Compound; Space group; Case; Theory; Remark; Result
Na2DyYS4; P2/m; -; r²SCAN; -; electron band mass 0.57 m₀
MgZn₃Se₄; P4̄3m, no. 215; N atom occupying a Se lattice site, at the defect's most favorable μ limit; r2SCAN with HSE06 band edges; further charges may be stable; "formation energy in the +1 charge state with the Fermi level at the valence band maximum 2.92 eV; formation energy in the 0 charge state with the Fermi level at the valence band maximum 2.78 eV; formation energy in the -1 charge state with the Fermi level at the valence band maximum 3.04 eV"